Calculated properties

compound	space group	system	method	remark	midgap formation energy [eV]
tetragonal SrZnPF	P4/nmm, no. 129	O-on-F substitution (OF), growth conditions giving the lowest defect formation energy	r2SCAN with HSE06 band edges	-	0.77
BiS2	C2/m	P on S's site, site 4i at 0.42 0 0.47, in the growth that favours it most	r2SCAN+rVV10 with HSE06 band edges	further charges may be stable	1.82
hexagonal Er<sub>3</sub>CuSnS<sub>7</sub>	P6<sub>3</sub>, no. 173	Sn vacancy (VSn), growth conditions giving the lowest defect formation energy	r2SCAN with HSE06 band edges	further charges may be stable	2.88
orthorhombic Dy<sub>2</sub>OS<sub>2</sub>	Pnma, no. 62	S vacancy (VS), Wyckoff 4c, x = 0.4, y = 0.25, z = 0.01, in the chemical potential limit that most favors the defect	r2SCAN with HSE06 band edges	further charges may be stable	0.59
rhombohedral BiInTe<sub>2</sub>	R3m, no. 160	N-on-Te substitution (NTe), under growth conditions most conducive to the defect, on the 3a site at (0, 0, 0.41)	r2SCAN+rVV10 with HSE06 band edges	The perfect crystal gains by a distortion that a defect or a carrier set off in another calculation, so it is probably unstable at 0 K, and these numbers are for the undistorted form	2.00
Cd3BeTe4	I-42m	Be vacancy, in the growth that favours it most	r2SCAN+rVV10 with HSE06 band edges	-	0.54
BeSeO3·H2O	P212121	O vacancy, site 4a at 0.23 0.42 0.14, in the growth that favours it most	r2SCAN with HSE06 band edges	further charges may be stable	2.89
orthorhombic GeS	Pnma	O on S's site, in the growth that favours it most	r2SCAN+rVV10 with HSE06 band edges	-	0.85
rock salt YN	Fm-3m, no. 225	C-on-N substitution (CN), growth conditions giving the lowest defect formation energy	r2SCAN with HSE06 band edges	-	1.12
triclinic Y<sub>4</sub>Al<sub>4</sub>O<sub>11</sub>	P1, no. 1	O vacancy (VO), under growth conditions most conducive to the defect, on the 1a site at (0.22, 0.84, 0.71)	r2SCAN with HSE06 band edges	The perfect crystal gains by a distortion that a defect or a carrier set off in another calculation, so it is probably unstable at 0 K, and these numbers are for the undistorted form	1.04
tetragonal Cu<sub>2</sub>BeSnSe<sub>4</sub>	I-4, no. 82	Be-on-Cu antisite defect (BeCu), Wyckoff 2c, x = 0, y = 0.5, z = 0.25, in the chemical potential limit that most favors the defect	r2SCAN with HSE06 band edges	-	0.56
tetragonal AgCuZnSiTe<sub>4</sub>	I-4, no. 82	Cu-on-Zn antisite defect (CuZn), growth conditions giving the lowest defect formation energy	r2SCAN+rVV10 with HSE06 band edges	-	-0.14
MgCd2ZnSe4	I-4	Mg vacancy, in the growth that favours it most	r2SCAN+rVV10 with HSE06 band edges	further charges may be stable	1.62
BaSb2F12	P-1	O on F's site, site 2i at 0.13 0.46 0.85, in the growth that favours it most	r2SCAN+rVV10 with HSE06 band edges	further charges may be stable	1.99
tetragonal ordered Cd<sub>0.2</sub>Zn<sub>0.8</sub>Se	I-4m2, no. 119	Zn self-interstitial (Zn<sub>i</sub>), growth conditions giving the lowest defect formation energy	r2SCAN with HSE06 band edges	further charges may be stable	1.37
rhombohedral SrZr<sub>4</sub>(AsO<sub>4</sub>)<sub>6</sub>	R-3, no. 148	Mo-on-As substitution (MoAs), growth conditions giving the lowest defect formation energy	r2SCAN with HSE06 band edges	further charges may be stable	0.36
tetragonal Ag<sub>2</sub>ZnSiSe<sub>4</sub>	I-4, no. 82	Ag-on-Zn antisite defect (AgZn), growth conditions giving the lowest defect formation energy	r2SCAN with HSE06 band edges	-	0.15
Tb2S3	Pnma	Ho on Tb's site, site 4c at 0.01 0.25 0.19, in the growth that favours it most	r2SCAN with HSE06 band edges	-	0.04
orthorhombic BaAgScS<sub>3</sub>	Pnma, no. 62	Ba vacancy (VBa), growth conditions giving the lowest defect formation energy	r2SCAN with HSE06 band edges	-	0.14
tetragonal Ta<sub>4</sub>Co<sub>5</sub>As<sub>5</sub>	I-4, no. 82	Se-on-As substitution (SeAs), Wyckoff 2c, x = 0, y = 0.5, z = 0.25, in the chemical potential limit that most favors the defect	r2SCAN with HSE06 band edges	-	0.43
orthorhombic Ag<sub>2</sub>CdSnTe<sub>2</sub>Se<sub>2</sub>	Fmm2, no. 42	Te vacancy (VTe), growth conditions giving the lowest defect formation energy	r2SCAN+rVV10 with HSE06 band edges	further charges may be stable	1.43
orthorhombic ordered Cd<sub>0.5</sub>Zn<sub>0.5</sub>S	Pmc2<sub>1</sub>, no. 26	N-on-S substitution (NS), 2b (0.5 0.35 0.85), allowed μ<sub>i</sub> giving the lowest defect E<sub>form</sub>	r2SCAN with HSE06 band edges	-	2.46
B3 MgS	-	Mg self-interstitial (Mg<sub>i</sub>), growth conditions giving the lowest defect formation energy	r2SCAN with HSE06 band edges	-	0.26
monoclinic BaPd(PO<sub>4</sub>)<sub>2</sub>	C2/m, no. 12	O vacancy (VO), Wyckoff position 4i (0.32, 0, 0.88), chemical potentials set by the decomposition products	r2SCAN with HSE06 band edges	further charges may be stable	2.22
rhombohedral Bi<sub>2</sub>Te<sub>3</sub>	R-3m, no. 166	I-on-Te substitution (ITe), Wyckoff 6c, x = 0, y = 0, z = 0.21, in the chemical potential limit that most favors the defect	r2SCAN+rVV10 with HSE06 band edges	further charges may be stable	0.41
cubic ordered Cd<sub>0.75</sub>Zn<sub>0.25</sub>Se	P-43m, no. 215	F-on-Se substitution (FSe), growth conditions giving the lowest defect formation energy	r2SCAN+rVV10 with HSE06 band edges	-	0.85
triclinic K<sub>2</sub>GeSe<sub>3</sub>	P-1, no. 2	K vacancy (VK), 2i site, fractional coordinates 0.1, 0.2, 0.12, growth regime where this defect forms most readily	r2SCAN+rVV10 with HSE06 band edges	further charges may be stable	0.76
monoclinic Hg<sub>2</sub>Ge<sub>2</sub>AsP<sub>3</sub>	C2, no. 5	La-on-Hg substitution (LaHg), growth conditions giving the lowest defect formation energy	r2SCAN with HSE06 band edges	-	1.95
cubic spinel ZnIn<sub>2</sub>S<sub>4</sub>	-	N-on-S substitution (NS), growth conditions giving the lowest defect formation energy	r2SCAN with HSE06 band edges	-	2.88
tetragonal Cd<sub>2</sub>GeSiAs<sub>4</sub>	I-4, no. 82	Ge-on-Si antisite defect (GeSi), growth conditions giving the lowest defect formation energy	r2SCAN+rVV10 with HSE06 band edges	-	0.01
CaSiN2	Pbca	Ca vacancy, site 8c at 0.24 0.51 0.57, in the growth that favours it most	r2SCAN with HSE06 band edges	-	-0.03
monoclinic C<sub>11</sub>H<sub>10</sub>O<sub>3</sub>	P2<sub>1</sub>, no. 4	Cl-on-O substitution (ClO), 2a position, fractional coordinates 0.13, 0.5, 0.02, equilibrated with the crystal's decomposition phases	r2SCAN+rVV10 with HSE06 band edges	-	0.37